Calculated properties

r2SCAN+rVV10 predicts that A15 Mo₃Ir (remark: doubtful: it includes the strain energy of another functional's geometry) has a formation energy of -0.10 eV/atom.

r2SCAN+rVV10 with HSE06 band edges gives a silver-site vacancy (V_Ag) in tetragonal AgCd₂AlTe₄ (I4̄2m, No. 121) (defect formation energy minimized over growth conditions) a formation energy with Fermi level at valence band top (charge 0) of 0.92 eV and a formation energy with Fermi level at valence band top (charge -1) of 0.97 eV.

r2SCAN meta-GGA gives tetragonal Sr₂Ir₄AlSi₃ (P4̄m2, No. 115) a resistivity times mean free path along worst axis of 28.6 ×10⁻¹⁶ Ω m².

DFT-LDA gives a two-dimensional crystal of CdPb₅O₆ (in the CdSn₅O₆ lattice) (remark: doubtful) an ionization potential of 4.55 eV.

HSE06 + SOC gives holes in the valence band of triclinic Ag₉BS₆ (P1, No. 1) a highest power factor over relaxation time (300 K) of 11 ×10¹⁰ W/(m K² s), a highest power factor over relaxation time (600 K) of 24 ×10¹⁰ W/(m K² s) and a highest power factor over relaxation time (900 K) of 30 ×10¹⁰ W/(m K² s).

r2SCAN meta-GGA predicts that TiMo2 (Fd-3m) has a density of 7.915 g/cm³, a mean distance to the nearest neighbour of 2.760 Å, a lattice constant a of 7.383 Å and a mean distance from the Mo site to its 6 nearest neighbours of 2.610 Å.

r2SCAN meta-GGA predicts that cubic MgZnAl₄S₈ (F4̄3m, No. 216) has a volume of 18.4 Å³/atom.

r2SCAN+rVV10 predicts that tetragonal LiCu₂ZnTe₄ (I4̄2m, No. 121) has a formation energy of -0.24 eV/atom.